DFT results

1. La₂MgZn₃In₄ (P4̄m2): DFT (r2SCAN) unit cell volume 236.3 Å³, number of formula units Z 1
2. SrV₃O₈ (C2/m): r²SCAN+U cell volume V (24 atoms) 338.4 Å³
3. Y₂Ga₃N₅ (Immm): DFT (PBEsol) conventional cell volume (20 atoms) 232.1 Å³, volume per atom 11.61 Å³
4. Pa2O5 (C2/c): DFT (r2SCAN) cell volume V (28 atoms) 462.3 Å³